Simulation summary

When LiLuO$_{2}$ [Pbca, no. 61] is calculated with DFT-r2SCAN, the magnetic moment is 0.00 μB per formula unit.
When V$_{2}$OsSi [F$\bar{4}$3m, no. 216] is calculated with DFT-r2SCAN, the total magnetic moment is 1.91 μB/formula unit.
When NiV$_{2}$O$_{6}$ [P$\bar{1}$, no. 2] is calculated with DFT-PBEsol, the magnetic moment is 2.00 μB/formula unit.
We ran DFT-r2SCAN on Ca$_{10}$Cr$_{6}$BO$_{26}$ [P$\bar{1}$, no. 2] and found that its net moment is 7.00 μB/formula unit.
We ran optPBE-vdW on Ti2Mn2NiRuAl2 [P-4m2] (remark: another spin order may be lower) and found that its net moment per formula unit is 2.52 μB.
We ran optB86b-vdW on Zr$_{2}$FeNi$_{3}$ [R$\bar{3}$m, no. 166] and found that its magnetic moment per formula unit is 0.81 μB.
When MgCrSi [C2] is calculated with DFT-PBEsol, the magnetic moment is 0.48 μB per formula unit.
We ran DFT-r2SCAN on Ba$_{2}$AuAs [Fm$\bar{3}$m, no. 225] and found that its total spin moment per formula unit is 0.00 μB.